| crystal | space group | case | theory | result | experiment |
|---|---|---|---|---|---|
| monoclinic Tl3Fe2Se4 | C2/m | - | r2SCAN+rVV10 | energy above hull 9 meV/atom; cohesive energy 3.51 eV/atom; density 7.14 g/cm³; formation energy with spin-orbit coupling -0.389 eV/atom | - |
| rhombohedral Ba2Au3 | R-3m | - | r2SCAN | shear modulus 15.2 GPa; Young's modulus 40.3 GPa; Poisson ratio 0.33; density 8.96 g/cm³; hydrostatic bulk modulus 36.2 GPa; universal anisotropy index 0.88 | - |
| FeSiO3 | C2/c | - | r2SCAN+U | formation energy -2.48 eV/atom | FeSiO3 (phase not stated): formation enthalpy = -276 kcal/mol (298 K) |
| trigonal PbAlPuO6 | P-31c | - | r2SCAN | nearest neighbours (Al–O) 1.92 Å; nearest neighbours (Pu–O) 2.00 Å; nearest neighbours (Pb–O) 2.53 Å | - |
| rhombohedral CeMn4S8 | R-3m | - | r2SCAN | formation energy -1.11 eV/atom | - |
| rhombohedral Li2FePuO6 | R3 | - | r2SCAN+U shifted to the HSE06 gap | theoretical onset above band gap 0.21 eV; onset of direct absorption at 10 per μm 2.68 eV; direct absorption at 589 nm 0.00 per μm; efficiency of an ideal solar cell 0.5 μm thick by direct absorption 12.0 % | - |
| MnCr3(PO4)6 | P1 | - | r2SCAN+U | elastic constant (C24) 6.6 GPa; elastic constant (C25) -5.0 GPa; elastic constant (C26) -2.2 GPa; elastic constant (C34) 3.7 GPa; elastic constant (C35) -3.6 GPa; elastic constant (C36) 2.8 GPa | - |
| trigonal CuAs2Se | P3m1 | - | r2SCAN+rVV10 | elastic constant (C11) 104 GPa; elastic constant (C12) 37.4 GPa; elastic constant (C13) 32.1 GPa; elastic constant (C33) 71.9 GPa; elastic constant (C44) 22.6 GPa; elastic constant (C14) -8.7 GPa | - |
| Fm-3m PbS(110) on Pna21 LiB3O5(100) | - | - | r2SCAN+rVV10 with HSE06 band edges | valence offset (film less substrate) 4.91 eV | - |
| beta-AgBiSe2 | - | - | r2SCAN | strongest infrared line 62 cm-1; strongest infrared line's intensity 844 km/mol; total infrared intensity 1721 km/mol; highest polar longitudinal frequency 160 cm-1 | - |
| VMnRu2 | Fm-3m | - | r2SCAN | shear modulus 111 GPa; Young's modulus 288 GPa | - |
| monoclinic As5Te7At | Cm | - | r2SCAN+rVV10 | energy above hull 13 meV/atom; density 6.22 g/cm³; formation energy with spin-orbit coupling -0.001 eV/atom | - |
| CePdAs | P63/mmc | (10-13) surface | r2SCAN+rVV10 | surface energy 1.37 J/m2 | - |
| Fddd Sc2Se3(001)/Fm-3m Ar(100) heterointerface | - | - | r2SCAN+rVV10 with HSE06 band edges | valence offset (film less substrate) 6.17 eV; conduction offset (film less substrate) -2.99 eV | - |
| monoclinic C4H12CuN2O6 | C2/c | - | r2SCAN+rVV10 | electrons per atom (filled shells, N 2p) 4.4; band centre from the valence band top (filled shells, N 2p) -5.95 eV; electrons per atom (filled shells, H 1s) 0.5; band centre from the valence band top (filled shells, H 1s) -6.60 eV; electrons per atom (filled shells, Cu 3d) 9.3; band centre from the valence band top (filled shells, Cu 3d) -1.82 eV | - |
| Hf3Co4Ga | P4/mmm | - | mBEEF | net magnetic moment 0.39 μB/atom | - |
| orthorhombic GeSe | - | - | r2SCAN+rVV10 | vibrational free energy (50 K) 24 meV/atom; vibrational free energy (100 K) 18 meV/atom; vibrational free energy (200 K) -7 meV/atom; vibrational free energy (298 K) -43 meV/atom; vibrational free energy (600 K) -197 meV/atom; vibrational free energy (1000 K) -462 meV/atom | - |
| Ca2ScRh7P3 | I-4m2 | neutral P vacancy (5-fold site), 26-atom cell, from the pure elements | r2SCAN+D3(BJ) | formation energy 4.36 eV | - |
| hexagonal KCuH3 | P6_3/mmc | - | PBEsol | bulk modulus 30 GPa | - |
| trigonal Ag2Sc2ZrS6 | P-31m | holes in the valence band | HSE06+SOC | highest power factor over relaxation time (300 K) 33 ×10¹⁰ W/(m K² s); highest power factor over relaxation time (600 K) 65 ×10¹⁰ W/(m K² s); highest power factor over relaxation time (900 K) 91 ×10¹⁰ W/(m K² s) | - |
| monoclinic CsCuHfTe3 | P2_1/m | - | r2SCAN+rVV10 | energy above hull 0.0 meV/atom; cohesive energy 4.11 eV/atom; density 6.40 g/cm³; formation energy with spin-orbit coupling -0.919 eV/atom | - |
| Ca2InNbO6 | P21/c | - | r2SCAN | electron Frohlich coupling 2.65; electron polaron binding 197 meV; electron polaron mass 1.7 m_e; mean longitudinal polar phonon 72 meV | - |
| Ca2Pt2Hg | Immm | - | HSE06 | formation energy -0.88 eV/atom | - |
| In2Si0.5Ge1.5O7 | C2/m | random alloy | HSE06 | theoretical band gap with spin-orbit coupling 4.05 eV; theoretical least direct gap 4.08 eV; theoretical gap bowing 0.16 eV | - |